First-principles data

Q: What does r2SCAN+rVV10 on a learned potential's paths give for Sb migration by the vacancy mechanism in FePtSb6 [C2/m] (path: the easiest)?
A: The migration barrier is 1.21 eV.

Task: estimate the DFT (r2SCAN) result for Cl hopping between interstitial positions in α-quartz germanium dioxide (charge state -1) (remark: this method missed its lab check).
Answer: migration barrier (along [0 0 1]) 0.15 eV

Q: What does r2SCAN on a learned potential's paths give for Ba migration by the vacancy mechanism in Ba7SrTi8O24 [I4mm] (charge: 2, path: the easiest)?
A: The migration barrier is 4.30 eV.

Q: What does RPA+ on HSE06's orbitals give for Ni hopping between interstitial positions in ordered zinc-blende In0.5Ga0.5As (charge state 0) (remark: The program warned of gap_may_close)?
A: The migration barrier (in all three dimensions) is 0.51 eV.

Task: estimate the r2SCAN on a learned potential's paths result for O vacancy (V(O)) diffusion in ZnRuO4 [No. 13] (ion charge: -2, path: the easiest).
Answer: migration barrier 0.60 eV

Task: estimate the HSE06 on a learned potential's paths result for Te vacancy (V(Te)) diffusion in rhombohedral antimony telluride (ion charge: -2, path: the easiest).
Answer: migration barrier 0.59 eV

Q: What does HSE06 on a learned potential's paths give for P migration by the interstitial mechanism in NaCd4P3 [R-3m] (path: the easiest)?
A: The migration barrier is 0.94 eV.

Q: What does DFT (r2SCAN) give for migration of the Ge(B)–V(B) pair in zinc-blende boron arsenide (charge state -2) (remark: this method missed its lab check)?
A: The migration barrier (in all three dimensions) is 3.82 eV.